crystal; symmetry; theory; result
Sc2Rh3Au3; Pmmm; r²SCAN; "elastic constant (C44) 99.0 GPa; elastic constant (C55) 82.7 GPa; elastic constant (C66) 93.6 GPa"
Sr3CuRhO6; C2/c; r²SCAN; elastic constant (C46) -5.0 GPa
Dy2Ni2Sn; P4/mbm, tetragonal; r²SCAN; "elastic constant (C11) 143 GPa; elastic constant (C12) 65.8 GPa; elastic constant (C13) 79.0 GPa; elastic constant (C33) 120 GPa; elastic constant (C44) 47.3 GPa; elastic constant (C66) 42.8 GPa"
ordered Ta2Ge0.5Si0.5C; P-6m2, hexagonal; r²SCAN; "elastic constant (C11) 322 GPa; elastic constant (C12) 160 GPa; elastic constant (C13) 190 GPa; elastic constant (C33) 358 GPa; elastic constant (C44) 205 GPa"